Calculations on chalcopyrite BeSiAs2 with DD-RSH-CAM with spin-orbit coupling yield a calculated E_gap of 1.6 eV.
Calculations on RhIrB (P21/m, monoclinic) with DFT-r2SCAN yield a density of electronic states at ε_F of 0.57 per eV per atom.
With DFT-r2SCAN, we obtain for SrIr3Si7 (R-3c, rhombohedral) a density of states at the Fermi energy including spin-orbit interaction of 0.24 per eV per atom.
With DFT-r2SCAN, we obtain for the (10-11) surface of LaInO3 (P63/mmc) (ending in half a plane of La over 2 O, from the bulk band edges) a surface EA of 2.2 eV.
Calculations on Mo6Mn4CoPd (I4/mmm, tetragonal) with DFT-r2SCAN (remark: doubtful: a missing or small moment may come from starting with too little spin, or none; without LO-TO splitting) yield a highest optical phonon frequency at Γ of 348 cm-1.
With r²SCAN+rVV10, we obtain for an In(101) contact to ML WSe2 an unrelaxed work of separation W_sep of 0.396 J/m^2, an interlayer distance of 3.36 angstrom, a WF of the contact of 3.92 eV and a vacuum level with the sheet relative to that without it of 0.0659 eV.
With DFT-r2SCAN, we obtain for Ni2Pt5Ge (Pbam, orthorhombic) a largest spin magnetic moment in an atom-centered sphere of 1.07 μ_B and an altermagnetic stabilisation energy, min E_other − min E_AM of -45 meV per magnetic atom.
With PET-OMAD-S (machine-learned potential), we obtain for Mg4La2PtZn (Amm2, orthorhombic) a cell volume per atom of 23 Å3/atom.